LiTa₃O₈ (110) covered by Ti (0001) by r²SCAN+rVV10 → shortest distance across 1.97 Å, interface dipole -0.679 eV
Rh₅Sc₂SiB₂ in P4/mbm, no. 127, neutral point defect v_B, in the boron-rich limit by r²SCAN → unrelaxed formation energy 1.26 eV, change of net moment 0.0 μB
crystalline Nb₃TiN₄ deposited on ZrO₂, with 7 interfacial O atoms per nm² by r²SCAN (remark: a learned potential made the glass) → work function of the parted electrode 6.637 eV
PuSi₃ in P4/mmm, no. 123 by GGA-PBEsol → formation energy -0.6 eV per atom
Rh₂BiTe₃ in P-3m1, no. 164 by r²SCAN+rVV10 → states at the Fermi level per eV per atom of its element (Bi 6s) 0.013, states at the Fermi level per eV per atom of its element (Bi 6p) 0.30, states at the Fermi level per eV per atom of its element (Rh 4d) 0.18, states at the Fermi level per eV per atom of its element (Te 5s) 0.011, states at the Fermi level per eV per atom of its element (Te 5p) 0.13
HgPtS₂ in P3m1, no. 156 by r²SCAN → mean electron effective mass 0.35 electron masses
Al₃CoTa₂ in P6₃/mmc, no. 194, (10-10)-oriented surface, 4.4 Å thick layer by HSE → density of states within about 0.2 eV of the Fermi level 0.459 states/eV per atom, spin polarisation near the Fermi level 13.77 %, largest spin moment on one atom 1.354 μB
ordered Sr₂Cd₀.₅Hg₀.₅As₂ in Cm, no. 8, under biaxial strain of -0.5% in the (001) plane by HSE (remark: without LO-TO splitting) → highest zone-center phonon frequency 183 cm⁻¹
Rh3Zn7 in C2/m by r²SCAN → bulk modulus 153 GPa
LaMg2TaN4 in Pmn21 by r²SCAN → field gradient Vzz (La) 9.38 ×10²¹ V/m², field gradient's asymmetry (La) 0.89, quadrupole coupling size (La) 46.7 MHz, highest NQR line (La) 9.17 MHz, field gradient Vzz (Mg) 0.66 ×10²¹ V/m², field gradient's asymmetry (Mg) 0.54
Cs3HgCl5 in Pnma, (001) surface, ending in Cl over Cl and 2 Cs, from the bulk band edges by HSE → surface electron affinity 3.4 eV
Ag₂S₃ in Fdd2, no. 43 by a thermal average over PBEsol's bands (fitted to HSE06's, with spin-orbit coupling) → electrons' conductivity mass on HSE06's bands 0.716 mₑ
Sn₄Mg₂Sr in C2/c, no. 15 by r²SCAN → mean Bader basin volume (Sr) 21.0 Å³, mean Bader basin volume (Mg) 8.5 Å³, mean Bader basin volume (Sn) 38.5 Å³
hexagonal La (0001) covered by Sn (100) by r²SCAN+rVV10 → work of separation 2.03 J/m², shortest distance across 3.25 Å, contact potential 0.774 eV
Cr3Mn3P2 in C2 by r²SCAN → nearest neighbours (Cr–P) 2.34 Å, nearest neighbours (Mn–P) 2.37 Å
ZrBa₃F₁₀ in Cmcm, no. 63, T/K = 300 by r²SCAN → frequency below which heat is carried in 100 nm grains (50%) 60 cm-1, frequency below which heat is carried in 100 nm grains (90%) 392 cm-1
MgLi₄O₃ in P2/c, no. 13 by HSE → formation energy -2.1 eV per atom
Sn₂AgSe₄ in I-4, no. 82 by r²SCAN+rVV10 → band centre from the Fermi level (filled shells, Se 4p) -3.51 eV
Al₆Rh₅ in Immm, no. 71, (001)-oriented surface, Rh-terminated, with RhAl₂ beneath by r²SCAN → tensile surface stress averaged over directions 2.9 N/m
christelite (Cu₂Zn₃(SO₄)₂(OH)₆·4H₂O) by r²SCAN+U → net magnetic moment 0.0 μB per atom
InHgBa₄ in P4/mmm, no. 123 by r²SCAN → net magnetic moment 0.0 μB per atom
Ir₅Sc₂B₄ in Fmmm, no. 69, iridium-193 Mössbauer spectra by r²SCAN → mean isomer shift against Ir metal 0.29 mm/s
InPd₄Sc₂Y in R-3m, no. 166 by r²SCAN → electrons per atom (filled shells, Y 4d) 2.1, band centre from the Fermi level (filled shells, Y 4d) -2.71 eV, electrons per atom (filled shells, Sc 3d) 1.7, band centre from the Fermi level (filled shells, Sc 3d) -2.32 eV, electrons per atom (filled shells, Pd 4d) 9.3, band centre from the Fermi level (filled shells, Pd 4d) -3.46 eV
Ti3Cu4 in I4/mmm, -2.4% biaxial strain in the (001) plane by PBEsol+DMFT → calculated band gap 0.0 eV
TaIrBa₂O₆ in Fm-3m, no. 225 by r²SCAN → mean longitudinal polar phonon 63 meV
YWO4 in P21/m by r²SCAN+U → net magnetic moment 0.0 μB per atom
CaYPt in C2/m by r²SCAN → mean Bader basin volume (Ca) 18.6 Å³, mean Bader basin volume (Y) 23.0 Å³, mean Bader basin volume (Pt) 46.0 Å³
MoGdO₄Cl in C2/m, no. 12 by r²SCAN → energy above hull 0.0 meV/atom, cohesive energy 5.90 eV/atom, density 4.70 g/cm³
NiCoZr in Cmcm, no. 63 by optB88-vdW → volume 14 Å³ per atom
RbSrMnCl5 in C2/c by r²SCAN+U+rVV10 → mean electron effective mass 0.46 electron masses
BiPd₂LaSb in P4/nmm, no. 129 by r²SCAN → electrons per atom (filled shells, Sb 5p) 3.5, band centre from the Fermi level (filled shells, Sb 5p) -3.41 eV
FeTi6N4 in Cmcm by r²SCAN → electrons per atom (filled shells, Fe 3d) 6.9, band centre from the Fermi level (filled shells, Fe 3d) -1.90 eV, electrons per atom (filled shells, Ti 3d) 2.6, band centre from the Fermi level (filled shells, Ti 3d) -3.01 eV, electrons per atom (filled shells, N 2p) 4.2, band centre from the Fermi level (filled shells, N 2p) -5.43 eV